Crystal, Space group, System, Method, Remark, Result
silicon pyrophosphate, No. 14, -, DFT-r2SCAN, -, CBM effective mass 0.51 mₑ
Ca2Pd3Pt6Sr, No. 166, -, DFT-r2SCAN, -, Pd 4d orbital occupancy per atom 9.4; mean energy of the filled palladium 4d states measured from the Fermi level -2.75 eV; Pt 5d orbital occupancy per atom 9.1; mean energy of the filled platinum 5d states measured from the Fermi level -3.18 eV
MnIn2F4, I4/mmm, -, r2SCAN+U, -, magnetic moment per atom 0.00 Bohr magnetons per atom
AlInN2, No. 26, -, DFT-r2SCAN, -, specific heat capacity at room temperature 0.411 J/g·K
In2La4Zn, No. 166, -, DFT-r2SCAN, -, "volume dependence of the magnetic moment, ∂ln m/∂ln V 2.03; incompressibility K 39.8 GPa"
magnesium chloride diammoniate, No. 12, "Mn_Mg, reservoirs: phases into which the host would decompose", r2SCAN+rVV10 with HSE06 band edges, "The perfect crystal gains by a distortion that a defect or a carrier set off in another calculation, so it is probably unstable at 0 K, and these numbers are for the undistorted form", energy of formation for net charge +2 with the electron chemical potential at the VBM -2.09 eV; energy of formation for net charge +1 with the electron chemical potential at the VBM -1.92 eV; energy of formation for net charge -1 with the electron chemical potential at the VBM 6.67 eV
Rh2Zn3, P4/m, -, DFT-r2SCAN, -, unscreened Drude plasma frequency ħω_p 4.46 eV; lowest plasmon excitation energy 14.49 eV; LSPR quality factor −ε′/ε″ (λ = 633 nm) 0.20; solar absorptivity of the opaque material 42 %; visible light transmittance of a 10 nm film 27 %; hyperbolic bandwidth 0.00 eV
B2H12N2Si2, No. 14, -, DFT (LDA), -, harmonic mean of the directional hole effective masses 2.439 mₑ